First-principles data

According to HSE, a substitutional Cr impurity at the Si site (Cr_Si) in Na22.22Si22.22O55.56 glass (at.%) (site-averaged) (remark: this method failed its lab check; a learned potential made the glass; HSE06 spreads holes too much in silica; only 2 of 6 sites gave a value) has a Hubbard correlation energy U_eff of the center with charge +1 of 1.58 eV.